DFT results

compound & symmetry & system & theory & remark & result \\
\hline
tetragonal ZrOTe & P4/nmm, No. 129 & H in an interstitial position & HSE06 hybrid DFT & - & trap level E$_{t}$ − E$_{v}$ (1+/1−) 0.41 eV; trap depth E$_{c}$ − E$_{t}$ (1+/1−) 0.88 eV \\
triclinic RhSi$_{3}$P$_{2}$ & P1, No. 1 & - & r2SCAN meta-GGA & - & low-frequency dielectric constant 19.5 \\
trigonal HfPt$_{2}$Se$_{5}$Te & P3m1, No. 156 & biaxially strained by -1.6% in the (0001) plane & rVV10 & - & atomic volume 24.1 Å3/atom \\
polar orthorhombic ZrO$_{2}$ & - & C on the O site, 4a site at (0.13, 0.43, 0.36) & DD-RSH-CAM & further charges may be stable & trap level E$_{t}$ − E$_{v}$ (4+/3+) 3.20 eV; trap depth E$_{c}$ − E$_{t}$ (4+/3+) 3.24 eV; trap level E$_{t}$ − E$_{v}$ (3+/2+) 3.47 eV; trap depth E$_{c}$ − E$_{t}$ (3+/2+) 2.97 eV; trap level E$_{t}$ − E$_{v}$ (2+/0) 3.66 eV; trap depth E$_{c}$ − E$_{t}$ (2+/0) 2.78 eV \\